DFT results

crystal & space group & functional & remark & result & measured \\
\hline
SrBi2O6 & P-31m & r2SCAN & - & density 6.92 g/cm³; energy above competing phases 21 meV/atom; cohesive energy 4.09 eV/atom & - \\
Ca3LaGaSb4 & Pca21 & r2SCAN & - & density 4.80 g/cm³; energy above competing phases 9 meV/atom; cohesive energy 3.68 eV/atom & - \\
LaSc5 & Cm & r2SCAN & - & density 3.74 g/cm³ & - \\
Mn6SiPo4 & I4/mmm & r2SCAN+rVV10 & - & density 6.85 g/cm³; energy above competing phases 80 meV/atom; cohesive energy 3.48 eV/atom & - \\
CoMnN2 & R-3m & r2SCAN & - & density 6.99 g/cm³; energy above competing phases 143 meV/atom; cohesive energy 4.54 eV/atom; states at Fermi level 0.35 per eV per atom & - \\
Si19.2B17.7O59.3N3.8 glass & - & r2SCAN+rVV10 & a learned potential made the glass & density 2.118 g/cm³; Young's modulus 46.680 GPa; mean coordination of the cations 3.489; mean bond length 1.524 Å; formation energy -2.646 eV/atom & - \\
Th2C3 & I-43d & r2SCAN & - & density 10.56 g/cm³; energy above competing phases 22 meV/atom; cohesive energy 7.32 eV/atom; states at Fermi level 0.37 per eV per atom & - \\
InSe2 & C2/m & r2SCAN+rVV10 & - & density 5.78 g/cm³; energy above competing phases 49 meV/atom; cohesive energy 3.20 eV/atom & - \\
SrCa2SnTe4 & Cm & r2SCAN & - & density 4.84 g/cm³; energy above competing phases 20 meV/atom; cohesive energy 3.81 eV/atom & - \\
BaAg2Au3 & Cmcm & r2SCAN & - & density 11.01 g/cm³; energy above competing phases 39 meV/atom; cohesive energy 3.41 eV/atom; states at Fermi level 0.34 per eV per atom & - \\
Tl3O(BrO4) & P21 & r2SCAN & - & density 6.50 g/cm³; cohesive energy 2.62 eV/atom & - \\
amorphous Hf72W28 oxide & - & r2SCAN+rVV10 & a learned potential made the glass & density 8.12 g/cm³ & - \\
Nb5Co3 & Cmmm & r2SCAN & - & density 8.62 g/cm³; cohesive energy 5.84 eV/atom; states at Fermi level 0.679 per eV per atom & - \\
Th3SeS2 & P-6m2 & r2SCAN & - & density 9.12 g/cm³; energy above competing phases 176 meV/atom; cohesive energy 6.14 eV/atom; states at Fermi level 0.77 per eV per atom & - \\
Mg3AlHf12C4N12 & Im-3m & r2SCAN & - & density 11.11 g/cm³; energy above competing phases 40 meV/atom; cohesive energy 7.02 eV/atom; states at Fermi level 0.12 per eV per atom & - \\
CaMgSi2P4 & I-4 & r2SCAN & elastically unstable & density 2.39 g/cm³ & - \\
Y7N3Te6 & P-31m & r2SCAN+rVV10 & - & density 5.88 g/cm³; energy above competing phases 298 meV/atom; cohesive energy 5.26 eV/atom; states at Fermi level 0.19 per eV per atom & - \\
Ba2ZnSi2O7 & C2/c & r2SCAN+rVV10 & - & density 4.79 g/cm³; energy above competing phases -25 meV/atom; cohesive energy 6.02 eV/atom & Ba2ZnSi2O7 (C2/c): density = 4.75 g/cm³ (Eu-doped) \\
HfZrCo4Si2 & P-1 & r2SCAN & - & density 8.64 g/cm³; energy above competing phases 91 meV/atom; cohesive energy 5.59 eV/atom; states at Fermi level 0.43 per eV per atom & - \\
Hf4Pt4Zn3Hg & P-1 & r2SCAN & - & density 14.97 g/cm³; mean distance to the nearest neighbour 2.674 Å; lattice constant a 4.978 Å; lattice constant b 6.927 Å; lattice constant c 6.927 Å; mean distance from Zn to its 12 nearest neighbours 2.901 Å & - \\
MgNi2O4 & Pmma & r2SCAN+U & - & density 4.90 g/cm³; energy above competing phases 12 meV/atom & - \\
non-crystalline cobalt-iron-niobium-boron (51 at.% Co, 23 at.% Fe, 15 at.% Nb and 11 at.% B) & - & r2SCAN & a learned potential made the glass & density 8.311 g/cm³; formation energy 0.039 eV/atom & - \\
Sr3Al2P4 & C2/c & r2SCAN & - & density 3.26 g/cm³; energy above competing phases -48 meV/atom; cohesive energy 4.09 eV/atom & - \\
tetragonal Mn2Sb & P4/nmm & r2SCAN & - & density 6.80 g/cm³ & density = 7 g/cm³ \\